DFT results

compound	space group	theory	result
C₁₄H₁₈Cl₂N₂Pd	P1̄	r2SCAN+rVV10	C44 8.3 GPa; C55 10.7 GPa; C66 7.0 GPa; C14 -0.8 GPa; C15 5.0 GPa; C16 -5.0 GPa
CuGe₂As₃	Cc	r²SCAN	C44 35.4 GPa; C55 35.9 GPa; C66 47.2 GPa; C15 11.2 GPa; C25 -11.0 GPa; C35 0.0 GPa
ScAg₅Zn₆	Immm	r²SCAN	C11 122 GPa; C12 82.4 GPa; C13 84.7 GPa; C22 110 GPa; C23 97.4 GPa; C33 115 GPa
Yb₃Zn₁₁	Immm	r²SCAN	C44 39.3 GPa; C55 27.9 GPa; C66 47.6 GPa
ScMo₃Fe₈	P3m1	r²SCAN	C11 310 GPa; C12 109 GPa; C13 101 GPa; C33 311 GPa; C44 82.0 GPa; C14 5.9 GPa
Mg₆Ni₅Rh	Cmmm	r²SCAN	C44 81.4 GPa; C55 80.9 GPa
Ca₂Ru₇O₁₈	P1̄	r²SCAN	C11 230 GPa; C12 79.3 GPa; C13 88.8 GPa; C22 233 GPa; C23 90.8 GPa; C33 183 GPa
CaRh5P2	Immm	r²SCAN	C44 21.7 GPa; C55 131 GPa; C66 82.7 GPa
delta′-SrSiO₃	P2₁/c	r²SCAN	C11 166 GPa; C12 63.1 GPa; C13 47.4 GPa; C22 136 GPa; C23 50.6 GPa; C33 158 GPa
C₉H₁₀Cl₂CuN₂	P1̄	r2SCAN+rVV10	C45 -0.9 GPa; C46 -1.3 GPa; C56 -1.7 GPa
La2Ru2B2C	C2/m	r²SCAN	C11 236 GPa; C12 71.2 GPa; C13 73.1 GPa; C22 184 GPa; C23 73.2 GPa; C33 160 GPa
VFe₃Ga	Cmcm	r²SCAN	C44 111 GPa; C55 13.6 GPa; C66 108 GPa
Sr3Rh2Sn4	C2/m	r²SCAN	C46 1.5 GPa
Pb₂Sb₂O₇	Ima2	r²SCAN	C11 214 GPa; C12 78.1 GPa; C13 101 GPa; C22 200 GPa; C23 63.5 GPa; C33 256 GPa
TiTa₄Fe₅	P4/mmm	r²SCAN	C11 323 GPa; C12 124 GPa; C13 125 GPa; C33 322 GPa; C44 78.9 GPa; C66 80.3 GPa
CaZn2TeO6	R3	r²SCAN	C11 240 GPa; C12 119 GPa; C13 84.7 GPa; C33 198 GPa; C44 53.4 GPa; C14 -2.0 GPa
Ca₂Rh₃IrGe₄	P4̄m2	r²SCAN	C11 216 GPa; C12 89.5 GPa; C13 69.5 GPa; C33 171 GPa; C44 58.3 GPa; C66 95.0 GPa
Ca₂PtInO₆	P2₁/c	r²SCAN	C44 76.2 GPa; C55 52.7 GPa; C66 68.8 GPa; C15 -1.2 GPa; C25 1.7 GPa; C35 -2.6 GPa
CaTeO₄	P2/c	r²SCAN	C44 55.7 GPa; C55 66.2 GPa; C66 58.2 GPa; C15 6.8 GPa; C25 -27.6 GPa; C35 33.9 GPa
parakeldyshite (Na₂ZrSi₂O₇)	-	r²SCAN	C45 8.1 GPa; C46 23.4 GPa; C56 -17.3 GPa
KC₄N₃	P1̄	r²SCAN	C45 -0.4 GPa; C46 -2.2 GPa; C56 -0.6 GPa
La3Pt4Al2	C2/m	r²SCAN	C44 8.1 GPa; C55 30.6 GPa; C66 27.9 GPa; C15 -0.5 GPa; C25 -2.2 GPa; C35 2.9 GPa
α-CsSO₂F	-	r²SCAN	C11 19.1 GPa; C12 13.5 GPa; C13 11.1 GPa; C22 28.3 GPa; C23 12.4 GPa; C33 26.1 GPa
CaY15O24	C2	r²SCAN	C46 -2.0 GPa